When Au2PbO4 (space group I41/a) is calculated with MACE-MPA-0 (machine-learned potential), the volume of the conventional unit cell is 408.8 Å³ and the number of formula units Z is 4.

We ran DFT-r2SCAN on TaMo4Si (space group P42/mmc) and found that its volume of the conventional unit cell (24 atoms) is 370.6 Å³ and its volume per atom is 15.44 Å³.